r2SCAN+rVV10 with HSE06 band edges gives Ge vacancy in BaSrGeS4 (P21/m) (in the growth that favours it most) (remark: By its imaginary polar vibration the perfect crystal would distort at 0 K, and these numbers are for the undistorted form) a formation energy E_f of the defect with charge +2 for a Fermi level at the top of the valence band of -0.91 eV, a formation energy E_f of the defect with charge +1 for a Fermi level at the top of the valence band of 0.56 eV, a formation energy E_f of the defect with charge 0 for a Fermi level at the top of the valence band of 1.66 eV, a formation energy E_f of the defect with charge -1 for a Fermi level at the top of the valence band of 3.91 eV, a formation energy E_f of the defect with charge -2 for a Fermi level at the top of the valence band of 4.89 eV and a formation energy E_f of the defect with charge -3 for a Fermi level at the top of the valence band of 7.49 eV.
r2SCAN with HSE06 band edges predicts that O on S's site in Ag3PS4 (Pmn21) (site 2a at 0 0.81 0.16, in the growth that favours it most) has a formation energy E_f of the defect with charge 0 for a Fermi level at the top of the valence band of 0.49 eV, a formation energy E_f of the defect with charge -1 for a Fermi level at the top of the valence band of 2.97 eV and a formation energy E_f of the defect with charge -2 for a Fermi level at the top of the valence band of 4.31 eV.